Calculated properties

B3LYP gives O16SnZn15 in Cm a conventional cell volume (64 atoms) of 809.6 Å³ and a volume per atom of 12.65 Å³.
SCAN predicts that AgBa2Sb in R3m has a cell volume V (hexagonal axes, Z = 3) of 526.5 Å³.
r²SCAN gives NiO3Rb3 in P4_2nm a volume of the conventional unit cell (14 atoms) of 326.6 Å³ and a volume per atom of 23.33 Å³.
HSE12s predicts that Ag4GaIn in Cmcm has a cell volume V of 445.0 Å³ and a number of formula units Z of 4.
HSE06+D3 predicts that Ga3Se7W2 in P-6 has a unit-cell volume of 530.6 Å³ and a number of atoms in the cell of 24.
PET-OMat-S (machine-learned potential) gives AsN3Nb3Ta in Pmm2 a cell volume V of 102.2 Å³ and a number of formula units Z of 1.
r²SCAN predicts that Au2La8Si in C2/m has a conventional cell volume (22 atoms) of 681.3 Å³.
r²SCAN predicts that cubic ClCsO4 in F-43m has a cell volume of 486.5 Å³, a number of atoms in the cell of 24 and a volume per atom of 20.27 Å³.
r²SCAN gives AlF6HgLi in P-31c a cell volume V of 211.9 Å³ and a number of formula units Z of 2.
optB88-vdW gives L12 Ni3Ge in Pm-3m a unit cell volume (Z = 1) of 45.70 Å³.
r²SCAN gives Au8Ga14K in P-3m1 a unit cell volume (Z = 1) of 468.5 Å³ and a volume per atom of 20.37 Å³.
PBEsol gives CrF6V in R-3 a unit cell volume (hexagonal axes, Z = 3) of 285.5 Å³ and a volume per atom of 11.90 Å³.
r²SCAN predicts that Cs2O11Ta4 in Imm2 has a volume of the conventional unit cell of 587.5 Å³ and a number of formula units Z of 2.
r2SCAN+rVV10 gives AlAs2Ga in Pna2_1 a unit cell volume of 361.9 Å³ and a number of formula units Z of 4.
r2SCAN+rVV10 predicts that HgIn2O4 in Fd-3m has a conventional cell volume of 791.3 Å³ and a number of atoms in the cell of 56.
LDA predicts that Ag2As2S3Te3 in Cm has a unit cell volume (20 atoms) of 476.4 Å³.
r²SCAN gives ZrTaN3 in Pnma a unit cell volume of 214.6 Å³ and a number of atoms in the cell of 20.
PBEsol gives ZnSiO3 (zinc metasilicate) in P-1 a conventional cell volume of 124.8 Å³ and a number of atoms in the cell of 10.
r²SCAN predicts that Co3GaGd2 in R-3m has a unit cell volume (hexagonal axes, 18 atoms) of 290.2 Å³.
PBEsol gives Mo2PtRh in Cmmm a unit cell volume of 116.7 Å³ and a number of atoms in the cell of 8.
r²SCAN gives S8Ti5 in C2/m a cell volume V (26 atoms) of 471.6 Å³.
PBEsol gives AuPbSb in F-43m a unit-cell volume of 319.4 Å³ and a number of formula units Z of 4.
r2SCAN+rVV10 predicts that Ba2Zn2Sb2O in P63/mmc has a unit cell volume (14 atoms) of 364.7 Å³.
r²SCAN predicts that Ba3O4Zn in Pnma has a unit cell volume of 569.9 Å³, a number of atoms in the cell of 32 and a volume per atom of 17.81 Å³.
r2SCAN+rVV10 predicts that Cd5Hg6Sr3Te2 in R-3m has a volume of the unit cell (hexagonal axes, 48 atoms) of 1307 Å³.
PBEsol predicts that TiSiO4 (titanium orthosilicate) in F-43m has a cell volume V (24 atoms) of 494.5 Å³.
r2SCAN+rVV10 predicts that NaOH (sodium hydroxide) in P4/nmm has a cell volume (Z = 2) of 60.72 Å³.
r2SCAN0 gives CeCo3B2 in P6/mmm a cell volume (6 atoms) of 72.06 Å³.
PET-OMat-S (machine-learned potential) predicts that IrNi in Pmmn has a volume of the conventional unit cell of 51.41 Å³, a number of formula units Z of 2 and a volume per atom of 12.85 Å³.
PET-OMat-S (machine-learned potential) predicts that FeB2 (iron diboride) in P6/mmm has a unit cell volume of 21.85 Å³ and a number of atoms in the cell of 3.
HSE06 gives AgHfZr in P4/nmm a cell volume (Z = 2) of 126.7 Å³ and a volume per atom of 21.12 Å³.
MACE-MPA-0 (machine-learned potential) gives CuO4Zn3 in Pm a cell volume V (8 atoms) of 98.42 Å³.